First-principles data

MACE-MPA-0 (machine-learned potential) run on Al5Ti6V (No. 10) finished: unit-cell volume = 192.9 Å³, number of atoms in the cell = 12
PBE+U run on MgCo3Cr8O16 (P-4m2) finished: unit cell volume (Z = 1) = 304.1 Å³
r2SCAN+rVV10 run on Ba5Ga6O14 (No. 36) finished: unit-cell volume (Z = 4) = 1598 Å³
PET-MAD-S 1.6 (machine-learned potential) run on TiTaC2 (R-3m) finished: unit cell volume (hexagonal axes) = 127.7 Å³, number of formula units Z = 3
r2SCAN meta-GGA run on Heusler Ni2MnSb (Fm-3m) finished: unit-cell volume (Z = 4) = 219.2 Å³
r2SCAN meta-GGA run on Sc6GeS3 (C2/m) finished: unit cell volume (20 atoms) = 413.4 Å³
BKS (force field) run on stishovite (silica) finished: unit cell volume = 45.75 Å³, number of formula units Z = 2, volume per atom = 7.626 Å³
r2SCAN meta-GGA run on Al4AsGaSb4 (No. 160) finished: unit cell volume (hexagonal axes) = 844.2 Å³, number of formula units Z = 3
r2SCAN meta-GGA run on F9LiRb3Zn2 (No. 164) finished: volume of the unit cell (Z = 1) = 204.3 Å³
RPBE run on cesium hydroxide (No. 36) finished: unit cell volume = 335.0 Å³, number of atoms in the cell = 12, volume per atom = 27.92 Å³
PET-MAD-S 1.6 (machine-learned potential) run on CsLiAu2F8 (Imm2) finished: unit cell volume (24 atoms) = 413.1 Å³
r2SCAN meta-GGA run on LaRu2NiGa4 (R-3m) finished: volume of the conventional unit cell (hexagonal axes, 24 atoms) = 406.0 Å³